| Compound | Symmetry | Functional | Result |
|---|---|---|---|
| Al6 Cu6 Hf1 | Immm, No. 71 | r2SCAN | Hf 5d partial density of states at the Fermi level per eV per Hf atom 1.09; Cu 3d partial density of states at the Fermi level per eV per Cu atom 0.087; Al 3p partial density of states at the Fermi level per eV per Al atom 0.24 |
| Fe3Ni12Cu | P4/mmm | r2SCAN | Fe 3d partial density of states at the Fermi level per eV per Fe atom 0.29; Ni 3d partial density of states at the Fermi level per eV per Ni atom 0.60; Cu 3d partial density of states at the Fermi level per eV per Cu atom 0.32 |
| Mn1 Ni1 Zn2 | Fm-3m, No. 225 | r2SCAN | Mn 3d partial density of states at the Fermi level per eV per Mn atom 0.39; Ni 3d partial density of states at the Fermi level per eV per Ni atom 0.44; Zn 3d partial density of states at the Fermi level per eV per Zn atom 0.008 |
| Mo2 Nb3 Ru1 | P4/mmm, No. 123 | r2SCAN | Nb 4d partial density of states at the Fermi level per eV per Nb atom 0.43; Mo 4d partial density of states at the Fermi level per eV per Mo atom 1.00; Ru 4d partial density of states at the Fermi level per eV per Ru atom 0.65 |
| Ba6 Br1 I3 Sb2 | C2/m, No. 12 | r2SCAN+rVV10 | Ba 5d partial density of states at the Fermi level per eV per Ba atom 0.70; Sb 5s partial density of states at the Fermi level per eV per Sb atom 0.001; Sb 5p partial density of states at the Fermi level per eV per Sb atom 0.067; I 5p partial density of states at the Fermi level per eV per I atom 0.032; Br 4p partial density of states at the Fermi level per eV per Br atom 0.026 |
| Ir2 Mo2 Ni5 | P-1, No. 2 | r2SCAN | Mo 4d partial density of states at the Fermi level per eV per Mo atom 0.77; Ni 3d partial density of states at the Fermi level per eV per Ni atom 0.80; Ir 5d partial density of states at the Fermi level per eV per Ir atom 0.71 |
| Mn1 Ni6 Zn5 | Cmmm, No. 65 | r2SCAN | Mn 3d partial density of states at the Fermi level per eV per Mn atom 0.21; Ni 3d partial density of states at the Fermi level per eV per Ni atom 0.31; Zn 3d partial density of states at the Fermi level per eV per Zn atom 0.009 |
| Ca2 Ge3 Pd1 | P6/mmm, No. 191 | r2SCAN | Ca 3d partial density of states at the Fermi level per eV per Ca atom 0.16; Pd 4d partial density of states at the Fermi level per eV per Pd atom 0.12; Ge 4s partial density of states at the Fermi level per eV per Ge atom 0.006; Ge 4p partial density of states at the Fermi level per eV per Ge atom 0.24 |
| La3 Pd8 Sr1 | P3m1, No. 156 | r2SCAN | Sr 4d partial density of states at the Fermi level per eV per Sr atom 0.43; La 5d partial density of states at the Fermi level per eV per La atom 0.94; La 4f partial density of states at the Fermi level per eV per La atom 0.072; Pd 4d partial density of states at the Fermi level per eV per Pd atom 0.28 |
| Ga1 La1 Rh2 Sn1 | P4/nmm, No. 129 | r2SCAN | La 5d partial density of states at the Fermi level per eV per La atom 1.06; La 4f partial density of states at the Fermi level per eV per La atom 0.11; Rh 4d partial density of states at the Fermi level per eV per Rh atom 0.58; Ga 4s partial density of states at the Fermi level per eV per Ga atom 0.044; Ga 4p partial density of states at the Fermi level per eV per Ga atom 0.82; Sn 5s partial density of states at the Fermi level per eV per Sn atom 0.038 |
| Al3 Ni1 Rh2 Zr3 | P-62m, No. 189 | r2SCAN | Zr 4d partial density of states at the Fermi level per eV per Zr atom 0.57; Ni 3d partial density of states at the Fermi level per eV per Ni atom 0.39; Rh 4d partial density of states at the Fermi level per eV per Rh atom 0.38; Al 3p partial density of states at the Fermi level per eV per Al atom 0.37 |
| Cu1 Mn3 O8 | R-3m, No. 166 | r2SCAN+U | Cu 3d partial density of states at the Fermi level per eV per Cu atom 0.067; Mn 3d partial density of states at the Fermi level per eV per Mn atom 0.005; O 2p partial density of states at the Fermi level per eV per O atom 0.036 |
| Au1 Ca1 Ga2 Pd1 | I-4m2, No. 119 | r2SCAN | Ca 3d partial density of states at the Fermi level per eV per Ca atom 0.34; Pd 4d partial density of states at the Fermi level per eV per Pd atom 0.24; Au 5d partial density of states at the Fermi level per eV per Au atom 0.11; Ga 4s partial density of states at the Fermi level per eV per Ga atom 0.062; Ga 4p partial density of states at the Fermi level per eV per Ga atom 0.48 |
| Nb3 Pd1 Ti2 | P-1, No. 2 | r2SCAN | Ti 3d partial density of states at the Fermi level per eV per Ti atom 1.04; Nb 4d partial density of states at the Fermi level per eV per Nb atom 0.74; Pd 4d partial density of states at the Fermi level per eV per Pd atom 0.27 |
| ZrTl | P4/mmm | r2SCAN | Zr 4d partial density of states at the Fermi level per eV per Zr atom 0.89; Tl 6s partial density of states at the Fermi level per eV per Tl atom 0.033; Tl 6p partial density of states at the Fermi level per eV per Tl atom 0.18 |
| Bi1 Cu2 Hg1 La1 O10 Sr3 | P1, No. 1 | r2SCAN+U | Hg 5d partial density of states at the Fermi level per eV per Hg atom 0.009; O 2p partial density of states at the Fermi level per eV per O atom 0.12 |